Simulation summary

1. NaSr2IrO6 (P21/c): DFT-r2SCAN VB1–VB2 splitting in the spin channel of the VBM 0.00 eV
2. 1T-Li2NiO2: r²SCAN+U VB1–VB2 splitting in the spin channel of the VBM 0.00 eV
3. LiMgCrO4 (Cmcm): r²SCAN+U VB1–VB2 splitting in the spin channel of the VBM 0.00 eV
4. Ra2CoNbO6 (I4/mmm): r²SCAN+U VB1–VB2 splitting in the spin channel of the VBM 0.00 eV
5. K2MnZr2S6 (C2/m): r²SCAN+rVV10 VB1–VB2 splitting in the spin channel of the VBM 0.04 eV
6. Gd2MoO6 (I41/acd): DFT-r2SCAN VB1–VB2 splitting in the spin channel of the VBM 0.00 eV
7. BaMnIrO6 (P312): r²SCAN+U VB1–VB2 splitting in the spin channel of the VBM 0.39 eV
8. Ga2VI8 (C2/m): r²SCAN+U+rVV10 VB1–VB2 splitting in the spin channel of the VBM 0.03 eV
9. Li3PdIn2O6 (C2/m): DFT-r2SCAN VB1–VB2 splitting in the spin channel of the VBM 1.25 eV
10. pyrite-type MnS2: DFT-r2SCAN VB1–VB2 splitting in the spin channel of the VBM 0.24 eV
11. Mg2InUS6 (R3): DFT-r2SCAN VB1–VB2 splitting in the spin channel of the VBM 0.43 eV, absolute VBM↑–VBM↓ separation 0.40 eV
12. CsNaAgF6 (C2): DFT-r2SCAN VB1–VB2 splitting in the spin channel of the VBM 1.14 eV, absolute VBM↑–VBM↓ separation 0.98 eV